First-principles data

Task: estimate the DFT-r2SCAN result for Ba₂MgAu₃ (Fmmm, #69).
Answer: R(450 nm) 38 %, R(550 nm) 56 %, R(633 nm) 59 % and R(650 nm) 59 %

Q: What does DFT-r2SCAN give for Ba₄Pt₂Zn (Cm, #8)?
A: The electronic DOS at the Fermi energy is 0.64 per eV per atom.

Q: What does r²SCAN + spin-orbit coupling give for electron transport in LiBeBO₃ (P1̄, #2)?
A: The Seebeck coefficient at 600 K and a carrier concentration of 1e+18 cm⁻³ is -534 uV/K, the Seebeck coefficient at 600 K and a carrier concentration of 1e+19 cm⁻³ is -337 uV/K, the Seebeck coefficient at 600 K and a carrier concentration of 1e+20 cm⁻³ is -158 uV/K and the Seebeck coefficient at 600 K and a carrier concentration of 1e+21 cm⁻³ is -68 uV/K.

Task: estimate the DFT-r2SCAN result for C49 HfSi2 (Cmcm).
Answer: middle principal plasma frequency normalised by the highest 0.92, total solar absorptance of a smooth, flat surface 46 %, T_vis (daylight, 10 nm thick film) 18 %, localised surface plasmon Q factor (−ε1/ε2) for 633 nm light 0.00, 633 nm reflectivity 53 % and polarised reflectance contrast ΔR at 633 nm 3 points

Q: What does DFT-r2SCAN give for Ba₄Au₃Sn (Pmm2, #25)?
A: The CIELAB lightness is 70, the a* (CIELAB colour) is 3, the b* value is 6 and the colour coordinate C* (CIELAB) is 7.

Task: estimate the DFT-HSE06 result for La₂CrN₄ (Pnma, #62).
Answer: computed E_gap 2.5 eV

Task: estimate the DFT-r2SCAN result for Pd4Cu3Au2 (C2/m).
Answer: Drude plasma energy ħΩ_p 4.96 eV, rms band velocity at the Fermi level 4.99 ×10⁵ m/s, λ × ρ0 12.4 ×10⁻¹⁶ Ω m², lowest plasma frequency ωp 4.64 eV, max. plasma freq. 5.42 eV and ρλ along the most favorable axis 11.2 ×10⁻¹⁶ Ω m²

Q: What does DFT-r2SCAN give for PrPdAl (P6̄2m, #189)?
A: The elastic modulus c11 is 116 GPa, the elastic modulus c12 is 61.0 GPa, the elastic modulus c13 is 75.6 GPa, the elastic modulus c33 is 154 GPa and the elastic modulus c44 is 46.4 GPa.

Q: What does DFT-r2SCAN give for Ta₄WRu₃ (I4/mmm, #139)?
A: The main component Vzz of the EFG tensor at Ta is 0.42 ×10²¹ V/m², the η of the EFG at Ta is 0.31, the Ta NQCC (absolute value) is 32.0 MHz, the highest pure quadrupole resonance frequency of tantalum is 6.80 MHz, the main component Vzz of the EFG tensor at W is 2.69 ×10²¹ V/m² and the η of the EFG at W is 0.00.

Q: What does AM05 give for BaAuSi₃ (I4mm, #107)?
A: The formation energy is -0.5 eV atom⁻¹.

Task: estimate the DFT-r2SCAN result for Mg₂IrGa₃ (P6₃/mmc, #194).
Answer: density of states at the Fermi energy including spin-orbit interaction 0.33 per eV per atom

Task: estimate the DFT-r2SCAN result for Nb₁₂CuSn₃ (Pmmm, #47).
Answer: average Bader charge of Nb 0.32 e, average Bader charge of Cu -0.89 e and average Bader charge of Sn -0.99 e

Q: What does r²SCAN+rVV10 give for C₆H₇NO₆S₂ (P1̄, #2)?
A: The energy above the hull (EAH) is 357 meV per atom, the atomization energy per atom is 4.54 eV atom⁻¹ and the density is 1.85 g/cm3.

Q: What does r²SCAN+rVV10 give for In₃Sb (Pmmm, #47)?
A: The real part of the relative permittivity at 633 nm is -38 and the absorptive part ε2 of the complex permittivity for 633 nm light is 28.

Q: What does RPA+ on r²SCAN's orbitals give for Sb interstitial migration in carbon (diamond-cubic, q = +1, unpaired electrons: 2) (remark: The final single points moved r2SCAN's barrier by +0.16 eV, so it depends on the k-points, or on which electronic state a run finds; If the spin changes on the way, to 0 unpaired electrons, the barrier in r2SCAN could be as low as 5.20 eV; If the spin changes on the way, to 0 unpaired electrons, the barrier in HSE06 could be as low as 5.27 eV; r2SCAN's own value at that k-point differs by 0.73 eV from that with the cell's usual sampling, so the defect's levels disperse or its state differs; The program warned of lost_moment)?
A: The migration energy for three-dimensional diffusion is 6.62 eV.

Q: What does DFT-r2SCAN give for Zr₂Ta₂Ru (I4/mmm, #139) (remark: metallic, and in good metals electrons carry most of the heat)?
A: The B/G is 2.52, the longitudinal wave speed cL is 4.64 km s⁻¹, the transverse sound velocity is 2.36 km s⁻¹, the Debye-averaged speed of sound is 2.65 km s⁻¹, the characteristic Debye temperature Θ is 297 K and the glass limit of κ_lat is 0.74 W/m-K.